Calculated properties

We ran DFT-LDA on Ni2Pd2Sn3 (Amm2) and found that its volume of the unit cell is 237.6 Å³ and its number of atoms in the cell is 14.